Task: estimate the HSE06 result for C$_{9}$H$_{19}$O$_{5}$P (P$\bar{1}$).
Answer: theoretical E$_{g}$^dir 6.76 eV and theoretical E$_{g}$ (with SOC) 6.50 eV

Q: What does r²SCAN give for lanthanum oxide nitrate (Pmmn)?
A: The theoretical E$_{g}$^dir is 3.05 eV.

Task: estimate the HSE06 result for CaUO$_{3}$ (Pmma).
Answer: theoretical E$_{g}$^dir 2.30 eV

Q: What does HSE06 give for RbLiCl$_{2}$ (Cmcm)?
A: The theoretical E$_{g}$^dir is 6.61 eV and the theoretical E$_{g}$ (with SOC) is 6.60 eV.